Calculated properties

CdSb2O6 (P-31m)
functional: HSE06 hybrid DFT
volume of the unit cell (Z = 1): 116.0 Å³
volume per atom: 12.89 Å³